Simulation summary

At the PET-OMAD-S (machine-learned potential) level, Sr4PbTeSe4 (I4/m) shows a unit-cell volume (Z = 2) of 615.8 Å³. According to Stillinger-Weber (force field), ZnSe (P4_2/mnm) has a unit-cell volume of 201.5 Å³ and a number of formula units Z of 4. At the PBEsol level, NiSe (R3m) shows a unit-cell volume (hexagonal axes, Z = 9) of 275.8 Å³. According to HSE06+D3, TeAsI (P3m1) has a unit-cell volume of 95.24 Å³, a number of atoms in the cell of 3 and a volume per atom of 31.75 Å³. According to WC, NbNiSi (F-43m) has a unit-cell volume (Z = 4) of 177.7 Å³ and a volume per atom of 14.81 Å³. According to PBE, TlSbS2 (R-3m) has a unit-cell volume (hexagonal axes, 12 atoms) of 318.5 Å³. According to PBEsol, Co3Ni3Sn4S4 (Cm) has a unit-cell volume of 428.7 Å³, a number of formula units Z of 2 and a volume per atom of 15.31 Å³. According to r²SCAN, Y2Zn3Al (Cm) has a unit-cell volume (12 atoms) of 240.4 Å³. According to EAM (force field), B2 MgAu (Pm-3m) has a unit-cell volume (Z = 1) of 38.17 Å³ and a volume per atom of 19.08 Å³. At the r2SCAN+rVV10 level, Cs2NaCeCl6 (Fm-3m) shows a unit-cell volume of 1274 Å³ and a number of atoms in the cell of 40. At the LDA level, ZrMoRu2N2 (P4mm) shows a unit-cell volume (Z = 1) of 73.48 Å³. At the HISS level, Ba3NAs (P63/mmc) shows a unit-cell volume of 303.5 Å³ and a number of atoms in the cell of 10. According to r²SCAN, SrPd6Sb4 (P-6m2) has a unit-cell volume of 219.0 Å³ and a number of formula units Z of 1. According to r2SCAN+D3, K3B6O10Cl (R3m) has a unit-cell volume (hexagonal axes) of 768.0 Å³, a number of atoms in the cell of 60 and a volume per atom of 12.80 Å³. At the vdW-DF3-opt2 level, Rb4Ge(P2S6)2 (C2/c) shows a unit-cell volume (Z = 4) of 2208 Å³. At the PBEsol level, Sb2Se3 (R-3c) shows a unit-cell volume (hexagonal axes) of 866.0 Å³, a number of formula units Z of 6 and a volume per atom of 28.87 Å³. According to LDA, Sr2Bi2O4BrCl (Amm2) has a unit-cell volume of 391.1 Å³ and a number of atoms in the cell of 20. At the BEEF-vdW level, Mg2CdHgTe4 (I-4) shows a unit-cell volume of 580.2 Å³ and a number of atoms in the cell of 16. At the r²SCAN level, Ba5TlGe2 (I4/mcm) shows a unit-cell volume of 1305 Å³ and a number of formula units Z of 4. At the r2SCANh level, Li31Mg7Mn6N26 (P1) shows a unit-cell volume (Z = 1) of 691.6 Å³ and a volume per atom of 9.880 Å³. According to LDA, Al2InGaO6 (P-3m1) has a unit-cell volume of 100.1 Å³, a number of atoms in the cell of 10 and a volume per atom of 10.01 Å³. At the r²SCAN level, ZrNb2O5 (R-3) shows a unit-cell volume (hexagonal axes) of 3264 Å³, a number of atoms in the cell of 240 and a volume per atom of 13.60 Å³. According to PBEsol, YTaVFe3 (R3m) has a unit-cell volume (hexagonal axes, Z = 3) of 254.3 Å³. At the r²SCAN level, SnO2 (C2/m) shows a unit-cell volume (Z = 6) of 230.0 Å³ and a volume per atom of 12.78 Å³.